Simulation summary

1. Ta6Co6Si in R-3m, No. 166: r²SCAN, harmonic, at constant volume harmonic heat capacity at 298 K by r2SCAN 300 J/(mol K)
2. zirconium disulfide (ZrS2) in Fd-3m, No. 227: r2SCAN meta-GGA isochoric heat capacity (50 K) 15.0 J/(mol K), isochoric heat capacity (100 K) 37.2 J/(mol K), isochoric heat capacity (200 K) 60.3 J/(mol K), isochoric heat capacity (298 K) 67.8 J/(mol K), isochoric heat capacity (600 K) 72.9 J/(mol K), isochoric heat capacity (1000 K) 74.1 J/(mol K); vs experiment: ZrS2 (P-3m1): heat capacity = 68.8 J/(mol K) (298 K)
3. RuPd in P-3m1, No. 164: PBEsol+DMFT electronic heat capacity coefficient γ 5.238 mJ/(mol K²)
4. epsilon-iron carbide (Fe3C), (0001) biaxial strain, ε = -2.25%: PBEsol+DMFT electronic heat capacity coefficient γ 37.840 mJ/(mol K²); vs experiment: unstrained Fe3C (Pnma): Sommerfeld coefficient = 6.24 mJ/(mol K²)
5. CoCuAl2 in Fm-3m, (110) surface, 10.2 Å film: PBEsol+DMFT electronic heat capacity coefficient γ 9.400 mJ/(mol K²)
6. magnesium metasilicate (MgSiO3) in C2/m, No. 12: r²SCAN, harmonic, at constant volume harmonic heat capacity at 298 K by r2SCAN 80.5 J/(mol K); vs experiment: MgSiO3 (orthoenstatite, Pbca): heat capacity = 82.2 J/(mol K) (298 K, from fit to calorimetric data, calorimetry)
7. RuCuAl6 in Fm-3m, No. 225: PET-OMAD-S (machine-learned potential) lowest optical phonon at the zone centre (negative if imaginary) 114.7 cm⁻¹, mean linear thermal expansion coefficient at 300 K 13.68 10⁻⁶/K, mean Grüneisen parameter at 300 K 2.011, heat capacity at constant pressure at 300 K 184.40 J/(mol K), entropy at 298.15 K 223.60 J/(mol K)
8. LaSc2In2N5 in C2/m, No. 12: DFT (PBEsol) lowest optical phonon at the zone centre (negative if imaginary) 94.05 cm⁻¹, mean linear thermal expansion coefficient at 300 K 11.18 10⁻⁶/K, mean Grüneisen parameter at 300 K 2.027, heat capacity at constant pressure at 300 K 211.6 J/(mol K), entropy at 298.15 K 231.8 J/(mol K)
9. Mg2Si2As3P in C2, No. 5: r2SCAN meta-GGA vibrational entropy (50 K) 19.2 J/(mol K), vibrational entropy (100 K) 63.2 J/(mol K), vibrational entropy (200 K) 148.0 J/(mol K), vibrational entropy (298 K) 212.8 J/(mol K), vibrational entropy (600 K) 342.4 J/(mol K), vibrational entropy (1000 K) 442.4 J/(mol K)
10. Cu2MnSiSe4 in Pmn21: r2SCAN meta-GGA vibrational entropy (50 K) 39.2 J/(mol K), vibrational entropy (100 K) 106.4 J/(mol K), vibrational entropy (200 K) 211.2 J/(mol K), vibrational entropy (298 K) 282.4 J/(mol K), vibrational entropy (600 K) 416.8 J/(mol K), vibrational entropy (1000 K) 517.6 J/(mol K)
11. La2Rh6GeB in Pmmn, No. 59: r2SCAN meta-GGA energy above hull 82 meV/atom, cohesive energy 5.73 eV/atom, states at Fermi level 0.54 per eV per atom, unenhanced Sommerfeld coefficient 12.7 mJ/(mol K²), density 9.46 g/cm³
12. MoPt4 in I4/m, No. 87: PBEsol+DMFT electronic heat capacity coefficient γ 9.965 mJ/(mol K²)
13. α-titanium nitride iodide (TiNI) in Pmmn, No. 59: r²SCAN+rVV10 isochoric heat capacity (50 K) 18.0 J/(mol K), isochoric heat capacity (100 K) 33.6 J/(mol K), isochoric heat capacity (200 K) 52.2 J/(mol K), isochoric heat capacity (298 K) 61.5 J/(mol K), isochoric heat capacity (600 K) 70.8 J/(mol K), isochoric heat capacity (1000 K) 73.2 J/(mol K)
14. HfNbCSn in P-3m1, No. 164: PBEsol+DMFT electronic heat capacity coefficient γ 2.676 mJ/(mol K²)
15. Ba4La2RuSbO12 in C2/m: r2SCAN meta-GGA isochoric heat capacity (50 K) 116 J/(mol K), isochoric heat capacity (100 K) 230 J/(mol K), isochoric heat capacity (200 K) 358 J/(mol K), isochoric heat capacity (298 K) 418 J/(mol K), isochoric heat capacity (600 K) 474 J/(mol K), isochoric heat capacity (1000 K) 490 J/(mol K)
16. Zr2CuGeSi3 in Cmcm: r2SCAN meta-GGA energy above hull 14 meV/atom, cohesive energy 5.32 eV/atom, states at Fermi level 0.27 per eV per atom, unenhanced Sommerfeld coefficient 4.41 mJ/(mol K²), density 5.86 g/cm³
17. Ti4AlC2Bi in P-6m2, No. 187: r2SCAN meta-GGA energy above hull 69 meV/atom, cohesive energy 5.64 eV/atom, states at Fermi level 0.39 per eV per atom, unenhanced Sommerfeld coefficient 7.36 mJ/(mol K²), density 6.30 g/cm³, formation energy with spin-orbit coupling -0.654 eV/atom
18. CaIn2P2 in R-3m, No. 166: r2SCAN meta-GGA entropy at 298.15 K 162.95 J/(mol K)
19. Ti2NbSi in P4_2/n, No. 86, double counting: fixed, bands: r2scan, kelvin: 600: r²SCAN+DMFT at 600 K with a fixed double counting magnetic ions' share of the states at the poorer edge of the gap by DMFT, taken as 0 if there is no gap or a wide band sets it 0.00 %, electronic heat capacity coefficient by DMFT 8.44 mJ/(mol K²)
20. Hf16.7Zr12.4Mg4.4Sr2.9O59.8N3.8 glass: r²SCAN+rVV10 (remark: a learned potential made the glass) vibrational entropy at 300 K 2.41 k_B per atom, zero-point energy 66.6 meV/atom
21. AuVTe4 in P2/m: r²SCAN+rVV10 energy above hull 34 meV/atom, cohesive energy 3.40 eV/atom, states at Fermi level 0.25 per eV per atom, unenhanced Sommerfeld coefficient 3.54 mJ/(mol K²), density 7.55 g/cm³, formation energy with spin-orbit coupling -0.275 eV/atom
22. AgGa3(BO3)4 in R32, No. 155: r2SCAN meta-GGA energy above hull 86 meV/atom, cohesive energy 5.53 eV/atom, states at Fermi level 0.11 per eV per atom, unenhanced Sommerfeld coefficient 5.4 mJ/(mol K²), density 4.80 g/cm³
23. Zr21.6Hf10La5.6O45.2N17.6 glass: r²SCAN+rVV10 (remark: a learned potential made the glass) vibrational entropy at 300 K 2.47 k_B per atom, zero-point energy 65.4 meV/atom
24. FeRh2S4 in P-1: PBEsol+DMFT electronic heat capacity coefficient γ 21.091 mJ/(mol K²)
25. Hf2MnAu in P4/mmm, No. 123: PBEsol+DMFT electronic heat capacity coefficient γ 7.264 mJ/(mol K²)
26. CrNi4Ru in C2/m, No. 12: r2SCAN meta-GGA energy above hull 57 meV/atom, cohesive energy 4.68 eV/atom, states at Fermi level 1.11 per eV per atom, unenhanced Sommerfeld coefficient 15.72 mJ/(mol K²), density 9.49 g/cm³
27. LaPtAl in Pbcm, No. 57: r2SCAN meta-GGA energy above hull 54 meV/atom, cohesive energy 5.47 eV/atom, states at Fermi level 0.62 per eV per atom, unenhanced Sommerfeld coefficient 4.35 mJ/(mol K²), density 9.01 g/cm³, formation energy with spin-orbit coupling -1.062 eV/atom
28. LaPd in Cmcm, No. 63: r2SCAN meta-GGA energy above hull 0.0 meV/atom, cohesive energy 4.86 eV/atom, states at Fermi level 0.71 per eV per atom, unenhanced Sommerfeld coefficient 3.34 mJ/(mol K²), density 7.95 g/cm³
29. Eu3MoO6 in R-3, No. 148: r2SCAN meta-GGA energy above hull 0.0 meV/atom, cohesive energy 5.87 eV/atom, states at Fermi level 0.87 per eV per atom, unenhanced Sommerfeld coefficient 20.6 mJ/(mol K²), density 7.13 g/cm³
30. Ti4AlSiN2 in P-6m2, No. 187: PBEsol+DMFT electronic heat capacity coefficient γ 10.296 mJ/(mol K²)
31. SrIrO4 in Pbcm: r2SCAN meta-GGA vibrational entropy (50 K) 9.0 J/(mol K), vibrational entropy (100 K) 33.6 J/(mol K), vibrational entropy (200 K) 84.0 J/(mol K), vibrational entropy (298 K) 126.6 J/(mol K), vibrational entropy (600 K) 217.2 J/(mol K), vibrational entropy (1000 K) 290.4 J/(mol K)
32. lanthanum hexaboride (LaB6) in Pm-3m, No. 221: r²SCAN, quasi-harmonic to first order, at constant pressure, with the electrons' part, if any heat capacity at constant pressure at 300 K by r2SCAN 96.6 J/(mol K); vs experiment: heat capacity = 96.9 J/(mol K) (298.15 K)